Computed values

r²SCAN run on SrB2S4 (space group Cccm, no. 66) finished: net magnetic moment per formula unit = 0.00 μB
HSE06 run on CoZn2 (space group P-3m1) finished: magnetic moment = 1.91 μB per formula unit
r²SCAN run on ZrMoO4 (space group Cmmm, no. 65) (remark: the magnetic order is undecided) finished: net moment per formula unit = 2.00 μB
r²SCAN run on SrCuScF6 (space group P-62m) finished: net magnetic moment per formula unit = 0.00 μB
LDA run on CeLi2In (space group Fm-3m, no. 225) (remark: another spin order may be lower) finished: magnetic moment = 0.87 μB per formula unit
PBE run on Nb3Fe20B6 (space group Fm-3m, no. 225) finished: total magnetic moment = 33.3 μB per formula unit
r²SCAN run on Cu6CrO8Br (space group Fm-3m, no. 225) finished: magnetic moment per formula unit = 2.98 μB
r²SCAN+U run on TiVO4 (space group C2/m, no. 12) finished: total magnetic moment = 1.00 μB/formula unit
LDA run on Ti3GeO (space group Pm-3m, no. 221) finished: magnetic moment = 0.00 μB per formula unit
r²SCAN+rVV10 run on Zr2Ir (space group I4/mcm) finished: net magnetic moment = 0.00 μB/formula unit
r²SCAN run on Pt4Zn5Ge3 (space group P-42m, no. 111) finished: net moment = 0.00 μB per formula unit
r²SCAN+U run on Mg14FeVO16 (space group P4/mmm) finished: net moment = 0.00 μB/formula unit